Computed values

Q: What does r2SCAN with spin–orbit coupling give for Ti2MnRh3 (space group Cmmm)?
A: The orbital moments (spins along c, Ti) is -0.005 μB.